| compound | space group | case | method | remark | result |
|---|---|---|---|---|---|
| ZnAlF5·2H2O | Imma | - | DFT-r2SCAN | - | isochoric molar heat capacity at 50 K 34 J/(mol K); isochoric molar heat capacity at 100 K 88 J/(mol K); isochoric molar heat capacity at 200 K 169 J/(mol K); isochoric molar heat capacity at 298 K 212 J/(mol K); isochoric molar heat capacity at 600 K 261 J/(mol K); isochoric molar heat capacity at 1000 K 282 J/(mol K) |
| FeSi64 (iron silicide) | P-43m, cubic | - | DFT-r2SCAN | - | isochoric molar heat capacity at 50 K 143 J/(mol K); isochoric molar heat capacity at 100 K 481 J/(mol K); isochoric molar heat capacity at 200 K 1020 J/(mol K); isochoric molar heat capacity at 298 K 1287 J/(mol K); isochoric molar heat capacity at 600 K 1528 J/(mol K); isochoric molar heat capacity at 1000 K 1586 J/(mol K) |
| YMg7 | P-6m2 | - | DFT-r2SCAN | - | distance to the convex hull 53 meV atom⁻¹; cohesive energy (E_coh) 2.01 eV/atom; total DOS at the Fermi energy 0.56 per eV per atom; band value of the electronic specific heat coefficient 10.64 mJ/(mol K²); calculated density 2.21 g cm⁻³ |
| NaAu2Ga4 | Pnma | - | DFT-r2SCAN | - | distance to the convex hull 0.0 meV atom⁻¹; cohesive energy (E_coh) 3.03 eV/atom; total DOS at the Fermi energy 0.24 per eV per atom; band value of the electronic specific heat coefficient 3.99 mJ/(mol K²); calculated density 8.66 g cm⁻³; formation energy per atom including spin-orbit coupling -0.293 eV/atom |
| ZrPtCuSi2 (zirconium platinum copper silicide) | I-4m2, tetragonal | - | DFT-r2SCAN | - | distance to the convex hull 0.0 meV atom⁻¹; cohesive energy (E_coh) 5.70 eV/atom; total DOS at the Fermi energy 0.24 per eV per atom; band value of the electronic specific heat coefficient 2.80 mJ/(mol K²); calculated density 8.91 g cm⁻³; formation energy per atom including spin-orbit coupling -0.772 eV/atom |
| amorphous SnGeTeSe (atomic ratio Sn:Ge:Te:Se = 6:21:38:35) | - | - | r²SCAN+rVV10 | a learned potential made the glass | vibrational entropy at 300 K 5.39 k_B per atom; E_ZPE 23.1 meV atom⁻¹ |
| Pt2AuGa intermetallic | P4/mmm, tetragonal | - | DFT-r2SCAN | - | distance to the convex hull 46 meV atom⁻¹; cohesive energy (E_coh) 4.79 eV/atom; total DOS at the Fermi energy 0.23 per eV per atom; band value of the electronic specific heat coefficient 2.16 mJ/(mol K²); calculated density 17.62 g cm⁻³; formation energy per atom including spin-orbit coupling -0.356 eV/atom |
| TiTa3W4 intermetallic | Immm, orthorhombic | - | DFT-r2SCAN | - | distance to the convex hull 66 meV atom⁻¹; cohesive energy (E_coh) 7.59 eV/atom; total DOS at the Fermi energy 0.92 per eV per atom; band value of the electronic specific heat coefficient 17.28 mJ/(mol K²); calculated density 16.55 g cm⁻³; formation energy per atom including spin-orbit coupling -0.030 eV/atom |
| scheelite-type calcium selenate (CaSeO4) | - | - | DFT-r2SCAN | - | mean linear thermal expansivity at 300 K 12.98 ppm/°C; thermodynamic Grüneisen parameter γth at 300 K 1.409; isobaric heat capacity at 300 K 111.42 J/(mol K); S at 298.15 K 110.34 J/(mol K) |
| Fe3AuN (iron gold nitride) | Pm-3m, cubic | - | PBEsol+DMFT | - | γel 154.80 mJ/(mol K²) |
| PtPd | Pmmn | - | PET-OMAD-S (machine-learned potential) | - | wavenumber of the lowest-lying optical phonon at the Brillouin zone centre (negative if imaginary) 90.69 cm^-1; mean linear thermal expansivity at 300 K 11.47 ppm/°C; thermodynamic Grüneisen parameter γth at 300 K 3.011; isobaric heat capacity at 300 K 49.44 J/(mol K); S at 298.15 K 75.00 J/(mol K) |
| Fe2CrCSn | P4/mmm, tetragonal | +2% (001) biaxial strain, out-of-plane dimension fixed | PBEsol+DMFT | - | γel 73.10 mJ/(mol K²) |
| amorphous Zr5TaN4 | - | - | DFT-r2SCAN | a learned potential made the glass; some cells are partly ordered | vibrational entropy at 300 K 2.92 k_B per atom; E_ZPE 53.4 meV atom⁻¹ |
| Ta2Cr2AlC3 (tantalum chromium aluminum carbide) | P6_3/mmc, hexagonal | +1% (0001) biaxial strain, out-of-plane dimension fixed | PBEsol+DMFT | - | γel 20.720 mJ/(mol K²) |
| Mg5Rh4Pd intermetallic | P4/mmm, tetragonal | - | DFT-r2SCAN | - | distance to the convex hull 2 meV atom⁻¹; cohesive energy (E_coh) 3.97 eV/atom; total DOS at the Fermi energy 0.39 per eV per atom; band value of the electronic specific heat coefficient 9.3 mJ/(mol K²); calculated density 7.12 g cm⁻³ |
| CeAuIn intermetallic | P-62m, hexagonal | - | DFT-r2SCAN | - | cohesive energy (E_coh) 4.07 eV/atom; total DOS at the Fermi energy 0.49 per eV per atom; band value of the electronic specific heat coefficient 3.45 mJ/(mol K²); calculated density 10.1 g cm⁻³; formation energy per atom including spin-orbit coupling -0.823 eV/atom |